Formula, Symmetry, System, Functional, Remark, Result
Sr3Ga2Ge2, Immm, -, r²SCAN, -, quadrupole coupling size (Ge) 25.1 MHz; highest NQR line (Ge) 4.02 MHz
ordered HfGa₀.₅Al₁.₅, R-3m, -, r²SCAN, -, lowest optical phonon at the zone centre (negative if imaginary) 112.6 cm⁻¹
Ni₄Y₃Ge₄, Immm, -, r²SCAN, -, density 6.89 g/cm³; energy above competing phases 8 meV/atom; cohesive energy 5.00 eV/atom; states at Fermi level 0.62 per eV per atom
ordered Ga₀.₄Al₀.₆As, Cm, -, GGA-PBEsol, -, energy of formation -0.4 eV per atom
rhombohedral perovskite potassium metaniobate, -, "germanium replacing niobium, substitution level 1/7", GGA-PBEsol, doubtful, net spin moment of the cell 0.180 μB; largest spin moment on one atom 0.009 μB
SrGa₂P₄O₁₄, P-1, at 300 kelvin, r²SCAN, -, lattice thermal conductivity 3.2 W/(m K); isotopically pure lattice thermal conductivity 3.2 W/(m K); lattice thermal conductivity in 100 nm grains 2.6 W/(m K); lattice thermal diffusivity 1.4 mm²/s; isochoric heat capacity 2.25 MJ/(m³ K); heat capacity weighted anharmonic linewidth percent of frequency 2.0
LiYUS4, Imma, -, r2SCAN+rVV10, -, site moments (U) 1.89 μB
PaCe₂Rb₃Se₆, C2/m, -, r2SCAN+rVV10, -, volume 33 Å³ per atom